compound & space group & system & theory & average U value from linear response theory with r²SCAN [eV] & r2SCAN linear-response inter-site V averaged over the ligands [eV] \\
\hline
Fe3Se2S4 & P21/c, monoclinic & element: Fe & r2SCAN+U+V & 7.56 & 0.56 \\